## GaCuTi [Cmcm]
r²SCAN results
enthalpy of formation: -0.34 eV per atom

## Ga₂Zn₂LaCa₂ [R-3m]
GGA-PBEsol results
mean atomic volume: 25.0 Å^3/atom

## MgNa₂Br₂Cl₂(201) slab [Cmmm]
r²SCAN+rVV10 results
surface energy: 0.25 J/m2

## Hf3Pt [Cmcm]
optB86b-vdW results
electronic density of states near the Fermi level (within about 0.2 eV): 1.122 states/eV per atom

## TiLi₂Rb₃F₉ [P-3m1]
HSE results
calculated VBM–CBM gap: 5.56 eV

## AgPtMg [C2/m]
r²SCAN results
unscreened plasma energy of the conduction electrons: 6.77 eV
smallest eigenvalue of the unscreened plasma frequency tensor: 6.62 eV
LSPR quality factor −ε′/ε″ (λ = 633 nm): 0.68
absorptance averaged over the solar spectrum in the opaque limit: 30 %
T_vis of a 10 nm film: 31 %
hyperbolic bandwidth: 0.00 eV

## Al₅Ti₄Pt [P4/m], +2.4% uniaxial strain along [001]
GGA-PBEsol results
mean atomic volume: 15.6 Å^3/atom

## CuNa₅Sb₂ [R-3m]
r²SCAN results
remark: doubtful: two programs disagree under PBEsol
c-axis κ_lat at 300 K: 0.789 W/(m K)

## Ta₂La₄Na₂S₁₁O [P1], at 4.5 GPa
r²SCAN results
softest optical mode frequency at q = 0 (negative if unstable): 45.84 1/cm
direction-averaged optical dielectric constant: 7.376
static refractive index n(0) averaged over directions: 2.716

## Ru₂CrScC [P4/mmm]
r²SCAN results
reflectance at 450 nm: 52 %
reflectance at 550 nm: 50 %
reflectance at 633 nm: 56 %
reflectance at 650 nm: 58 %

## Ag2Ga2TeS3 [C2]
phonons at Γ and the response to a field (r²SCAN) results
static permittivity entered in the AMSET transport calculation: 10.1
effective polar phonon frequency in energy units: 31 meV

## monolayer PtTe₂ stacked on monolayer WSe₂
r²SCAN+rVV10 results
interface binding energy: 15.7 meV/Å²
interlayer distance d: 3.65 Å
interface dipole potential step: -0.00941 eV

## Na2CaGdF8 [I-4m2]
r²SCAN results
magnetic transition temperature (MFA): 103 K
paramagnetic Curie temperature θp: 103 K
spin wave (SW) bandwidth WSW: 14 meV

## ordered Cd₀.₄Hg₀.₆S₀.₆Se₀.₄ [Imm2]
PET-OMat-S (machine-learned potential) results
softest optical mode frequency at q = 0 (negative if unstable): 23.14 1/cm

## CuIr₃Sr₂Sb₄ [P-4m2]
r²SCAN results
hyperbolic bandwidth: 0.00 eV
average interband ε₂ between 800 and 2500 nm: 30

## Al₅La₉S₂₁ [R3]
HSE results
mean atomic volume: 23.4 Å^3/atom

## C₁₃H₁₂AgN₃O₃ [P-1]
r²SCAN+rVV10 results
modulus of rigidity (G): 6.0 GPa
E: 16.2 GPa
Poisson's ratio ν: 0.36
mass per unit volume: 2.00 g/cm^3
hydrostatic bulk modulus: 14.1 GPa
universal anisotropy index (5G_V/GR + KV/KR − 6): 7.5

## InY₂Ge₂ [Cmmm]
r²SCAN results
mean atomic volume: 23.4 Å^3/atom

## Al₂MnGe [Cmcm]
r²SCAN results
B0: 100 GPa

## SnSe₂ [R-3m]
LDA results
electronic density of states near the Fermi level (within about 0.2 eV): 0.240 states/eV per atom
mean magnitude of the group velocity on the Fermi surface: 3.166 10⁵ m/s
Hill shear modulus: 16.38 GPa
Young's modulus (Voigt–Reuss–Hill average): 42.09 GPa
C11: 103.3 GPa
C12: 32.03 GPa

## B2 MgAu
r²SCAN results
lattice parameter a: 3.271 Å
mass per unit volume: 10.50 g/cm^3
avg. NN distance rNN: 2.833 Å
shortest Au–neighbor distance in the first coordination shell: 2.833 Å
maximum distance from Au to its first-shell neighbors: 2.833 Å
experiment: a = 3.259 Å (CsCl type)

## amorphous hafnium zirconium yttrium titanium oxide (Zr/(Hf+Zr+Y+Ti) = 0.29, Y/(Hf+Zr+Y+Ti) = 0.12, Ti/(Hf+Zr+Y+Ti) = 0.08)
r²SCAN+rVV10 results
remark: a learned potential made the glass
dens.: 7.40 g/cm^3

## Fm-3m YP(100) on Pnma PbBi2S4(001)
r²SCAN+rVV10 results
remark: this method failed a lab check: work of separation
work per unit area to separate the interface into two free surfaces: 0.94 J/m2

## Co7Al [Fm-3m], -0.75% uniaxial strain along [001]
PET-OMat-S (machine-learned potential) results
mean atomic volume: 11.0 Å^3/atom

## V₅C₄N [R-3m]
PET-OMat-S (machine-learned potential) results
remark: without LO-TO splitting
highest optical phonon frequency at Γ: 725 1/cm

## IrLa₆O₁₂ [R-3]
r²SCAN results
max. atomic-sphere spin moment ms: 1.22 μ_B

## MoW₂ [P-3m1]
r²SCAN results
resistivity–mean free path product along the worst axis: 7.99 ×10⁻¹⁶ Ω m²

## C19H12INO [P21]
r²SCAN+rVV10 results
absolute value of the nuclear quadrupole coupling constant of nitrogen: 1.49 MHz
highest N NQR frequency: 1.19 MHz
principal EFG component Vzz at the I site: 108 ×10²¹ V/m²
EFG asymmetry parameter η at the I site: 0.09
absolute value of the nuclear quadrupole coupling constant of iodine: 1789 MHz
highest I NQR frequency: 536 MHz

## tetragonal W₅Si₃
r²SCAN results
W root mean square displacement (1D RMSD) at 0 K: 0.027 Å
Si root mean square displacement (1D RMSD) at 0 K: 0.044 Å

## LuCsS₂ [R-3m], at 600 K
r²SCAN+rVV10 results
phonon frequency below which 50% of the heat is carried for a grain size of 100 nm: 57 1/cm
phonon frequency below which 90% of the heat is carried for a grain size of 100 nm: 114 1/cm

## LaYO₃(100)/PbZrO₃(100) heterostructure
r²SCAN+rVV10 with HSE06 band edges results
valence band lineup (LaYO₃ measured from PbZrO₃): -1.85 eV
conduction band lineup (LaYO₃ measured from PbZrO₃): 0.97 eV

## Mn2NiPt8 [C2/m]
r²SCAN results
principal EFG component Vzz at the Mn site: -1.75 ×10²¹ V/m²
absolute value of the nuclear quadrupole coupling constant of manganese: 14.0 MHz
highest Mn NQR frequency: 4.18 MHz
principal EFG component Vzz at the Ni site: -3.66 ×10²¹ V/m²
EFG asymmetry parameter η at the Ni site: 0.56